FeOBr [P2/c] by LDA+U => net magnetic moment 0.00 μB per formula unit
CaAg2Te2 [P-3m1] by r2SCAN+rVV10 => total spin moment 0.00 μB/formula unit
BiNdO2Te [P21/m] by r2SCAN+SOC (remark: another spin order may be lower) => total spin moment 2.98 μB per formula unit
FeRuZnGe [I4/mmm] by r²SCAN (remark: another spin order may be lower) => net magnetic moment per f.u. 2.33 μ_B
VNbSnS6 [Cm] by rev-vdW-DF2 (remark: another spin order may be lower) => magnetic moment 0.81 μB per formula unit
CoMn4Ge [Cmmm] by GGA-PBEsol (remark: doubtful; other calculations of this phase find no net moment) => magnetic moment per formula unit 1.59 μB
Y2TeO6 [P321] by HSE06 => total spin moment per formula unit 0.00 μB
CrRuN2 [P3m1] by LDA (remark: another spin order may be lower) => magnetic moment 2.07 μB/formula unit
ThCs2O3 [Cmc21] by r²SCAN => net moment per formula unit 0.00 μB
TaNi4H4 [I4/m] by GGA-PBEsol => magnetic moment per formula unit 0.00 μB
RuRb4O4 [C2/m] by HSE06 (remark: other calculations of this phase find no net moment) => total magnetic moment 2.00 μB/formula unit
Mn6V5Si [Cmmm] by r²SCAN => total magnetic moment 5.01 μB per formula unit
Al2SiO5 [P-1] by r²SCAN => magnetic moment 0.00 μB/formula unit
MgYTe2 [P-3m1] by vdW-DF-cx => net magnetic moment 0.00 μB per formula unit
Te3Se4 [R-3m] by r2SCAN+rVV10 => total magnetic moment 0.00 μB per formula unit
IrLiK2F6 [Fm-3m] by r²SCAN => total magnetic moment 0.00 μB/formula unit